First-principles data

compound & symmetry & theory & result \\
\hline
BaAgP & Cmcm & r2SCAN+rVV10 & nearest neighbours (Ag–P) 2.44 Å; nearest neighbours (Ba–P) 3.27 Å \\
GdZnInTe3 & Cmcm & r2SCAN+rVV10 & nearest neighbours (Zn–Te) 2.65 Å; nearest neighbours (Gd–Te) 3.10 Å; nearest neighbours (In–Te) 3.42 Å \\
Y$_9$Mg$_4$Ir & P6$_3$/mmc & r2SCAN & nearest neighbours (Y–Ir) 2.80 Å; nearest neighbours (Mg–Mg) 3.04 Å; nearest neighbours (Y–Mg) 3.31 Å \\
Ti$_3$AuC & P2$_1$/m & r2SCAN & nearest neighbours (Ti–C) 2.08 Å; nearest neighbours (Ti–Au) 2.76 Å \\
Mo$_2$O$_3$(PO$_4$)$_2$ & P2$_1$/m & r2SCAN & nearest neighbours (P–O) 1.49 Å; nearest neighbours (Mo–O) 1.66 Å \\
Rb$_4$PuF$_{10}$ & P4/m & r2SCAN & nearest neighbours (F–F) 1.99 Å; nearest neighbours (Pu–F) 2.18 Å; nearest neighbours (Rb–F) 2.76 Å \\
BaNiCrS$_3$ & Cmcm & r2SCAN & nearest neighbours (Ni–S) 2.23 Å; nearest neighbours (Cr–S) 2.51 Å; nearest neighbours (Ba–S) 3.11 Å \\
Ca$_2$TiPd$_3$Sb$_4$ & P$\bar{4}$m2 & r2SCAN & nearest neighbours (Pd–Sb) 2.62 Å; nearest neighbours (Ti–Sb) 2.73 Å; nearest neighbours (Ca–Pd) 3.38 Å \\
LiScIn$_2$Br$_6$ & P2$_1$/c & r2SCAN+rVV10 & nearest neighbours (Sc–Br) 2.64 Å; nearest neighbours (Li–Br) 2.72 Å; nearest neighbours (In–Br) 3.27 Å \\
C$_3$H$_6$MnN$_4$O$_4$ & Pca2$_1$ & r2SCAN+rVV10 & nearest neighbours (O–H) 0.97 Å; nearest neighbours (C–H) 1.09 Å; nearest neighbours (C–O) 1.26 Å; nearest neighbours (N–N) 1.31 Å; nearest neighbours (C–N) 1.33 Å; nearest neighbours (Mn–O) 2.13 Å \\
Ba$_2$CrCl$_6$ & P2$_1$/c & r2SCAN+U+rVV10 & nearest neighbours (Cr–Cl) 2.39 Å; nearest neighbours (Ba–Cl) 3.11 Å \\
Rb$_3$Cd$_2$CrCl$_9$ & C2/m & r2SCAN+U+rVV10 & nearest neighbours (Cr–Cl) 2.41 Å; nearest neighbours (Cd–Cl) 2.52 Å; nearest neighbours (Rb–Cl) 3.33 Å \\
SrZrPd$_2$ & P4/mmm & r2SCAN & nearest neighbours (Zr–Pd) 2.82 Å; nearest neighbours (Sr–Pd) 3.35 Å \\
MgHf$_5$Co$_6$ & Immm & r2SCAN & nearest neighbours (Hf–Co) 2.68 Å; nearest neighbours (Mg–Co) 2.76 Å \\
YNi$_8$In$_3$ & R3m & r2SCAN & nearest neighbours (Ni–Ni) 2.42 Å; nearest neighbours (Ni–In) 2.82 Å; nearest neighbours (Y–Ni) 2.88 Å \\
GdScS$_2$I$_2$ & Pmm2 & r2SCAN+rVV10 & nearest neighbours (Sc–S) 2.59 Å; nearest neighbours (Gd–S) 2.67 Å; nearest neighbours (Sc–I) 2.90 Å; nearest neighbours (Gd–I) 3.04 Å \\
CaHf$_4$S$_8$ & R$\bar{3}$m & r2SCAN & nearest neighbours (Hf–S) 2.54 Å; nearest neighbours (Ca–S) 2.79 Å \\
TiNbRu$_2$ & P4/mmm & r2SCAN & nearest neighbours (Ti–Ru) 2.65 Å; nearest neighbours (Nb–Ru) 2.74 Å \\
C9H3FMn2O6 & C2/c & r2SCAN+rVV10 & nearest neighbours (H–C) 1.08 Å; nearest neighbours (C–O) 1.24 Å; nearest neighbours (C–C) 1.39 Å; nearest neighbours (Mn–O) 2.03 Å; nearest neighbours (Mn–F) 2.13 Å \\
C$_{18}$H$_9$Cl$_3$FeI$_2$ & P$\bar{1}$ & r2SCAN+rVV10 & nearest neighbours (C–H) 1.08 Å; nearest neighbours (C–C) 1.21 Å; nearest neighbours (C–Cl) 1.72 Å; nearest neighbours (Fe–C) 2.02 Å; nearest neighbours (C–I) 2.08 Å \\
Cs$_2$YPaSe$_4$ & P2/m & r2SCAN+rVV10 & nearest neighbours (Y–Se) 2.90 Å; nearest neighbours (Pa–Se) 2.93 Å; nearest neighbours (Cs–Se) 3.54 Å \\
Ag2ZnIn2S5 & Cm & r2SCAN & nearest neighbours (Zn–S) 2.28 Å; nearest neighbours (In–S) 2.45 Å; nearest neighbours (Ag–S) 2.52 Å \\
Rb$_2$MgPa$_2$Se$_6$ & C2/m & r2SCAN+rVV10 & nearest neighbours (Mg–Se) 2.80 Å; nearest neighbours (Pa–Se) 2.87 Å; nearest neighbours (Rb–Se) 3.43 Å \\
C$_3$S$_2$Cl$_4$ & P2$_1$/c & r2SCAN+rVV10 & nearest neighbours (C–C) 1.39 Å; nearest neighbours (C–Cl) 1.69 Å; nearest neighbours (C–S) 1.70 Å; nearest neighbours (S–Cl) 2.90 Å \\
C4H7N3O6 & P21/c & r2SCAN+rVV10 & nearest neighbours (H–N) 1.01 Å; nearest neighbours (C–H) 1.09 Å; nearest neighbours (O–N) 1.21 Å; nearest neighbours (C–O) 1.23 Å; nearest neighbours (C–C) 1.50 Å \\
C15H14Cl2CuN6O2 & P-1 & r2SCAN+rVV10 & nearest neighbours (C–H) 1.08 Å; nearest neighbours (N–N) 1.30 Å; nearest neighbours (O–N) 1.35 Å; nearest neighbours (C–N) 1.36 Å; nearest neighbours (Cu–N) 1.99 Å; nearest neighbours (Cu–Cl) 2.27 Å \\
Yb2O2S & P-3m1 & r2SCAN & nearest neighbours (Yb–O) 2.23 Å; nearest neighbours (Yb–S) 2.82 Å \\
Cu$_3$ZrS$_4$ & Amm2 & r2SCAN & nearest neighbours (Cu–S) 2.24 Å; nearest neighbours (Zr–S) 2.51 Å \\
C$_{12}$H$_8$Cl$_2$CoN$_4$ & Fdd2 & r2SCAN+rVV10 & nearest neighbours (C–H) 1.08 Å; nearest neighbours (C–N) 1.16 Å; nearest neighbours (C–C) 1.38 Å; nearest neighbours (Co–N) 2.10 Å; nearest neighbours (Co–Cl) 2.43 Å \\
YNi$_4$As$_2$ & P4$_2$/mnm & r2SCAN & nearest neighbours (Ni–As) 2.38 Å; nearest neighbours (Y–As) 2.87 Å \\
K$_2$Cr$_2$SiSe$_6$ & C2/m & r2SCAN+rVV10 & nearest neighbours (Si–Se) 2.47 Å; nearest neighbours (Cr–Se) 2.54 Å; nearest neighbours (K–Se) 3.24 Å \\
RbPb$_2$NpBr$_8$ & P2/m & r2SCAN+U & nearest neighbours (Np–Br) 2.90 Å; nearest neighbours (Pb–Br) 2.96 Å; nearest neighbours (Rb–Br) 3.33 Å \\